Simulation summary

Zr4Ir2Co (R-3m), at 8 GPa; PBEsol+DMFT; electronic heat capacity coefficient 22.827 mJ/(mol K²)
ZrRhAuZn (I-4m2); PBEsol+DMFT; electronic heat capacity coefficient 2.708 mJ/(mol K²)
NiAuSn8Sb10 (Cmmm); PBEsol+DMFT; electronic heat capacity coefficient 28.84 mJ/(mol K²)
Ti2PdN (R3m); PBEsol+DMFT; electronic heat capacity coefficient 9.412 mJ/(mol K²)
CTi2 (P-3m1); PBEsol+DMFT; electronic heat capacity coefficient 4.665 mJ/(mol K²)
fluorite-type CoSi2 (Fm-3m), +2.25% shear strain between [110] and [001]; PBEsol+DMFT; electronic heat capacity coefficient 2.577 mJ/(mol K²); vs measured: unstrained CoSi2 (Fm-3m): Sommerfeld coefficient 3.69 mJ/(mol K²) (low-temperature specific heat)
VWS3Se (P3m1), on the lattice of TaWS3Se; PBEsol+DMFT; electronic heat capacity coefficient 14.784 mJ/(mol K²)
HfCo8 (I4/mmm); PBEsol+DMFT; electronic heat capacity coefficient 107.10 mJ/(mol K²)
Co3RuAg6Cu6 (Pm), -0.5% uniaxial strain along [100]; PBEsol+DMFT; electronic heat capacity coefficient 139.92 mJ/(mol K²)
Nb4ZnAlN2 (P-6m2); PBEsol+DMFT; electronic heat capacity coefficient 16.680 mJ/(mol K²)
CrMoPAs3 (Cm); PBEsol+DMFT; electronic heat capacity coefficient 7.152 mJ/(mol K²)
LaCo2B2 (I4/mmm); PBEsol+DMFT; electronic heat capacity coefficient 5.910 mJ/(mol K²)
AgNi6Au (P4/mmm); PBEsol+DMFT; electronic heat capacity coefficient 147.92 mJ/(mol K²)
Fe7Ge (Fm-3m), on the lattice of Ni7Ge; PBEsol+DMFT; electronic heat capacity coefficient 84.64 mJ/(mol K²)
Ni2Si (dinickel silicide) (P-62m); PBEsol+DMFT; electronic heat capacity coefficient 2.553 mJ/(mol K²)
Ta4WV (P4/mmm); PBEsol+DMFT; electronic heat capacity coefficient 19.728 mJ/(mol K²)